Computed values

Calculations on ordered PdTe0.25Se1.75 in P3m1 with GGA-PBEsol yield a bulk modulus B of 76 GPa.